First-principles data

I-42d AgInTe2(110) on P-4m2 InGaSb2(112) [zincblende (110)], fit 2; r²SCAN+rVV10; ideal work of adhesion: 0.94 J m-2; closest atomic contact across the interface: 2.67 Å; interface dipole Δ: 0.16 eV
C(0001) [P6<sub>3</sub>/mmc] deposited on BaO<sub>2</sub>H<sub>2</sub>(001) [P2<sub>1</sub>/c]; r²SCAN+rVV10 (remark: this method failed a lab check: work of separation); ideal work of separation (W<sub>sep</sub>): 0.28 J m-2
P-3m1 BaMg2Bi2(0001) on P-1 Mg2V2O7(001); r²SCAN+rVV10; ideal work of separation (W<sub>sep</sub>): 0.77 J m-2; minimum distance across the interface d<sub>min</sub>: 2.00 Å; interface dipole Δ: -0.40 eV
Y<sub>3</sub>Ge<sub>5</sub>(001) [Fdd2] deposited on BaZrO<sub>3</sub>(100) [Pm-3m]; r²SCAN+rVV10 (remark: this method failed a lab check: work of separation); ideal work of separation (W<sub>sep</sub>): 1.24 J m-2
I41/amd Mo2N(001) on P42/mnm ZnF2(100); r²SCAN+rVV10 (remark: this method failed a lab check: work of separation); ideal work of separation (W<sub>sep</sub>): 1.76 J m-2
Pm-3m Ti3AlN(110) on P21/c SrBiO3(010); r²SCAN+rVV10 (remark: this method failed a lab check: work of separation); ideal work of separation (W<sub>sep</sub>): 4.83 J m-2
Y<sub>5</sub>Ge<sub>3</sub>(10-10) [P6<sub>3</sub>/mcm] deposited on BaMg<sub>2</sub>P<sub>2</sub>(10-11) [P-3m1]; r²SCAN+rVV10 (remark: this method failed a lab check: work of separation); ideal work of separation (W<sub>sep</sub>): 1.40 J m-2
ScS(100) [Fm-3m] deposited on TaRuSb(110) [F-43m]; r²SCAN+rVV10 (remark: this method failed a lab check: work of separation); ideal work of separation (W<sub>sep</sub>): 1.70 J m-2